DFT results

AgSbBr₄ (space group No. 15) was studied in r2SCAN+rVV10, where its centre of gravity of the occupied Br 4p states with respect to the top of the valence band equals -2.62 eV.